Calculations on Sn6PtSr2 (space group P-3m1) with DFT (r2SCAN) yield an imaginary part of the dielectric constant due to interband transitions at 3 eV of 14 and an imaginary part of the dielectric constant due to interband transitions at 5 eV of 5.5.

Calculations on Au2Pt2Sr3Ge4 (space group Immm) with DFT (r2SCAN) yield an imaginary part of the dielectric constant due to interband transitions at 0.5 eV of 32, an imaginary part of the dielectric constant due to interband transitions at 0.75 eV of 24, an imaginary part of the dielectric constant due to interband transitions at 1 eV of 24, an imaginary part of the dielectric constant due to interband transitions at 1.25 eV of 16, an imaginary part of the dielectric constant due to interband transitions at 1.5 eV of 25 and an imaginary part of the dielectric constant due to interband transitions at 2 eV of 9.6.

With DFT (r2SCAN), we obtain for Au3CuPd4 (space group I4/mmm) an imaginary part of the dielectric constant due to interband transitions at 3 eV of 11 and an imaginary part of the dielectric constant due to interband transitions at 5 eV of 5.0.

Calculations on Rh6LaGe3As (space group P-6m2) with DFT (r2SCAN) yield an imaginary part of the dielectric constant due to interband transitions at 3 eV of 15 and an imaginary part of the dielectric constant due to interband transitions at 5 eV of 9.7.

Calculations on In8PdCa2 (space group P4/mmm) with DFT (r2SCAN) yield an imaginary part of the dielectric constant due to interband transitions at 0.5 eV of 87, an imaginary part of the dielectric constant due to interband transitions at 0.75 eV of 78, an imaginary part of the dielectric constant due to interband transitions at 1 eV of 63, an imaginary part of the dielectric constant due to interband transitions at 1.25 eV of 42, an imaginary part of the dielectric constant due to interband transitions at 1.5 eV of 40 and an imaginary part of the dielectric constant due to interband transitions at 2 eV of 19.

With DFT (r2SCAN), we obtain for SnGa4Pd3Sr2 (space group P-4m2) an imaginary part of the dielectric constant due to interband transitions at 3 eV of 7.3 and an imaginary part of the dielectric constant due to interband transitions at 5 eV of 5.5.

With DFT (r2SCAN), we obtain for Hf2PTe (space group P63/mmc) an imaginary part of the dielectric constant due to interband transitions at 3 eV of 9.6 and an imaginary part of the dielectric constant due to interband transitions at 5 eV of 13.

With DFT (r2SCAN), we obtain for NiAcSbH (space group P3m1) an imaginary part of the dielectric constant due to interband transitions at 0.5 eV of 24, an imaginary part of the dielectric constant due to interband transitions at 0.75 eV of 15, an imaginary part of the dielectric constant due to interband transitions at 1 eV of 10, an imaginary part of the dielectric constant due to interband transitions at 1.25 eV of 6.4, an imaginary part of the dielectric constant due to interband transitions at 1.5 eV of 3.8 and an imaginary part of the dielectric constant due to interband transitions at 2 eV of 6.2.

With DFT (r2SCAN), we obtain for PdCu2Se3 (space group C2/m) an imaginary part of the dielectric constant due to interband transitions at 0.5 eV of 52, an imaginary part of the dielectric constant due to interband transitions at 0.75 eV of 42, an imaginary part of the dielectric constant due to interband transitions at 1 eV of 28, an imaginary part of the dielectric constant due to interband transitions at 1.25 eV of 19, an imaginary part of the dielectric constant due to interband transitions at 1.5 eV of 17 and an imaginary part of the dielectric constant due to interband transitions at 2 eV of 9.4.

With DFT (r2SCAN), we obtain for Zn2AuHf2 (space group P4/mbm) an imaginary part of the dielectric constant due to interband transitions at 3 eV of 13 and an imaginary part of the dielectric constant due to interband transitions at 5 eV of 9.3.

Calculations on Au9Ag2Ba (space group R-3m) with DFT (r2SCAN) yield an imaginary part of the dielectric constant due to interband transitions at 3 eV of 8.4 and an imaginary part of the dielectric constant due to interband transitions at 5 eV of 4.6.

Calculations on CuPd9Ti2 (space group P4/mmm) with DFT (r2SCAN) yield an imaginary part of the dielectric constant due to interband transitions at 0.5 eV of 42, an imaginary part of the dielectric constant due to interband transitions at 0.75 eV of 33, an imaginary part of the dielectric constant due to interband transitions at 1 eV of 27, an imaginary part of the dielectric constant due to interband transitions at 1.25 eV of 38, an imaginary part of the dielectric constant due to interband transitions at 1.5 eV of 50 and an imaginary part of the dielectric constant due to interband transitions at 2 eV of 36.